Simulation summary

## Bi3La2Sr2 (R-3m)
r2SCAN+rVV10 results
unit cell volume (hexagonal axes, Z = 3): 861.0 Å³